Simulation summary

Ca$_6$P$_3$N in R$\bar{3}$ by r2SCAN+rVV10 → square root of the per-axis mean-square displacement (MSD) of Ca at 298 K 0.109 angstrom, square root of the per-axis mean-square displacement (MSD) of P at 298 K 0.107 angstrom, square root of the per-axis mean-square displacement (MSD) of N at 298 K 0.101 angstrom